Calculated properties

| Compound | Space group | Functional | Result |
|---|---|---|---|
| Ca-Mg-Sn compound CaMg₅Sn₆ | C2/m, monoclinic | r2SCAN | ε2 at 3 eV excluding the intraband (Drude) term 17; ε2 at 5 eV excluding the intraband (Drude) term 3.6 |
| calcium gallium germanide (Ca₃Ga₃Ge₂) | Cmcm, orthorhombic | r2SCAN | ε2 at 0.5 eV excluding the intraband (Drude) term 17; ε2 at 0.75 eV excluding the intraband (Drude) term 23; ε2 at 1 eV excluding the intraband (Drude) term 17; ε2 at 1.25 eV excluding the intraband (Drude) term 17; ε2 at 1.5 eV excluding the intraband (Drude) term 15; ε2 at 2 eV excluding the intraband (Drude) term 17 |
| ScMgAg2 | Fm-3m | r2SCAN | ε2 at 3 eV excluding the intraband (Drude) term 5.6; ε2 at 5 eV excluding the intraband (Drude) term 9.4 |
| kappa-Co3AlC | Pm-3m | r2SCAN | ε2 at 3 eV excluding the intraband (Drude) term 8.5; ε2 at 5 eV excluding the intraband (Drude) term 8.1 |
| niobium indium carbide (Nb₄InC₃) | P6₃/mmc, hexagonal | r2SCAN | ε2 at 0.5 eV excluding the intraband (Drude) term 30; ε2 at 0.75 eV excluding the intraband (Drude) term 21; ε2 at 1 eV excluding the intraband (Drude) term 16; ε2 at 1.25 eV excluding the intraband (Drude) term 21; ε2 at 1.5 eV excluding the intraband (Drude) term 36; ε2 at 2 eV excluding the intraband (Drude) term 33 |
| bismuth copper sulfide (Bi₅Cu₄S₁₀) | C2/m, monoclinic | r2SCAN | ε2 at 3 eV excluding the intraband (Drude) term 16; ε2 at 5 eV excluding the intraband (Drude) term 9.2 |
| Ti-Ni-Zn compound Ti₃Ni₄Zn | R-3m, rhombohedral | r2SCAN | ε2 at 0.5 eV excluding the intraband (Drude) term 75; ε2 at 0.75 eV excluding the intraband (Drude) term 34; ε2 at 1 eV excluding the intraband (Drude) term 24; ε2 at 1.25 eV excluding the intraband (Drude) term 19; ε2 at 1.5 eV excluding the intraband (Drude) term 14; ε2 at 2 eV excluding the intraband (Drude) term 13 |
| K2NiF4-type AgCs₂F₄ | I4/mmm, tetragonal | r2SCAN | ε2 at 3 eV excluding the intraband (Drude) term 0.35; ε2 at 5 eV excluding the intraband (Drude) term 0.08 |
| Sc-Pd-Ga compound Sc₄Pd₃Ga | R-3m, rhombohedral | r2SCAN | ε2 at 0.5 eV excluding the intraband (Drude) term 117; ε2 at 0.75 eV excluding the intraband (Drude) term 42; ε2 at 1 eV excluding the intraband (Drude) term 19; ε2 at 1.25 eV excluding the intraband (Drude) term 11; ε2 at 1.5 eV excluding the intraband (Drude) term 8.0; ε2 at 2 eV excluding the intraband (Drude) term 7.4 |
| Ru-Rh-Pd compound RuRh₄Pd | P4/mmm, tetragonal | r2SCAN | ε2 at 3 eV excluding the intraband (Drude) term 16; ε2 at 5 eV excluding the intraband (Drude) term 3.8 |
| MgNb3Se6 | P6322 | r2SCAN | ε2 at 3 eV excluding the intraband (Drude) term 9.0; ε2 at 5 eV excluding the intraband (Drude) term 11 |
| Pt-Sn compound Pt₄Sn | I4/m, tetragonal | r2SCAN | ε2 at 0.5 eV excluding the intraband (Drude) term 90; ε2 at 0.75 eV excluding the intraband (Drude) term 49; ε2 at 1 eV excluding the intraband (Drude) term 37; ε2 at 1.25 eV excluding the intraband (Drude) term 29; ε2 at 1.5 eV excluding the intraband (Drude) term 26; ε2 at 2 eV excluding the intraband (Drude) term 21 |
| Y-Co-Al compound Y₂Co₃Al₁₄ | P6₃/mmc, hexagonal | r2SCAN | ε2 at 3 eV excluding the intraband (Drude) term 20; ε2 at 5 eV excluding the intraband (Drude) term 9.4 |
| Sc-Ir-Al compound ScIr₄Al₃ | P4/mmm, tetragonal | r2SCAN | ε2 at 3 eV excluding the intraband (Drude) term 15; ε2 at 5 eV excluding the intraband (Drude) term 12 |
| calcium nickel aluminum silicide (Ca₃NiAl₃Si₂) | P-62m, hexagonal | r2SCAN | ε2 at 3 eV excluding the intraband (Drude) term 15; ε2 at 5 eV excluding the intraband (Drude) term 5.9 |
| Co-Cr-Ga compound Co₂CrGa | P4/mmm, tetragonal | r2SCAN | ε2 at 0.5 eV excluding the intraband (Drude) term 26; ε2 at 0.75 eV excluding the intraband (Drude) term 30; ε2 at 1 eV excluding the intraband (Drude) term 29; ε2 at 1.25 eV excluding the intraband (Drude) term 22; ε2 at 1.5 eV excluding the intraband (Drude) term 25; ε2 at 2 eV excluding the intraband (Drude) term 26 |